formula & space group & functional & mean Ir–neighbor distance (12 nearest neighbors) [Å] & mean Co–neighbor distance (12 nearest neighbors) [Å] \\
\hline
V3CoIr2 & C2/m & r2SCAN meta-GGA & 2.648 & 2.620 \\